Simulation summary

Q: What does DFT (r2SCAN) give for CsK2BO3 (space group Pmmn)?
A: The electric field gradient (EFG) Vzz at cesium nuclei is -14.8 ×10²¹ V/m², the EFG asymmetry (Cs) is 0.33, the Cs quadrupolar coupling magnitude is 1.23 MHz, the max. NQR freq. (Cs) is 0.261 MHz, the electric field gradient (EFG) Vzz at potassium nuclei is -2.06 ×10²¹ V/m² and the EFG asymmetry (K) is 0.66.

Q: What does r²SCAN+rVV10 with HSE06 band edges give for Im-3m Fe(100) on Fm-3m NaCl(100) (remark: this method failed a lab check: a barrier's change between two metals on one substrate)?
A: The electron barrier height is 2.24 eV and the hole barrier height is 4.45 eV.